At the PBEsol+DMFT level, nickel carbide (Ni3C) [R-3c, #167] (-1% [11-20] uniaxial strain) shows a γel of 8.708 mJ/(mol K²). According to PBEsol+DMFT, CoPd [Pm-3m, #221] (same cell size and shape as CoNi) has a γel of 42.90 mJ/(mol K²). According to PBEsol+DMFT, Ti2MnFePd2Al2 [P-4m2] has a γel of 22.448 mJ/(mol K²). At the PBEsol+DMFT level, VRu5ZrN7 [R3m, #160] (same cell size and shape as VTi5ZrN7) shows a γel of 30.00 mJ/(mol K²). At the PBEsol+DMFT level, TiSnS2Se2 [Pm, #6] shows a γel of 3.252 mJ/(mol K²). According to PBEsol+DMFT, Pd4PtAg4 [I4/mmm, #139] (-2% [001] uniaxial strain) has a γel of 9.639 mJ/(mol K²). According to PBEsol+DMFT, VPt7 [Fm-3m, #225] (at a pressure of 2 GPa) has a γel of 47.032 mJ/(mol K²). At the PBEsol+DMFT level, the (100) surface of CaCo2Si2 [I4/mmm] (7.7 Å film) shows a γel of 10.165 mJ/(mol K²). At the PBEsol+DMFT level, Ta3Ru [Immm, #71] shows a γel of 5.232 mJ/(mol K²). At the PBEsol+DMFT level, CaIrNiP2 [I-4m2, #119] shows a γel of 8.405 mJ/(mol K²). At the PBEsol+DMFT level, TiTa [P4/nmm, #129] shows a γel of 10.466 mJ/(mol K²). At the PBEsol+DMFT level, SrRhNiBiSb [P4/nmm, #129] shows a γel of 8.855 mJ/(mol K²). At the PBEsol+DMFT level, Zr2TiVTe8 [C2/m, #12] shows a γel of 66.77 mJ/(mol K²). According to PBEsol+DMFT, IrNiPd4 [Amm2, #38] (biaxial ε∥ = -0.75%, (001) plane) has a γel of 21.288 mJ/(mol K²). At the PBEsol+DMFT level, Ir2Co2PdAl5 [C2/m] shows a γel of 26.77 mJ/(mol K²). At the PBEsol+DMFT level, Hf4Zr4Ir4CoNi3 [P-43m, #215] shows a γel of 45.87 mJ/(mol K²).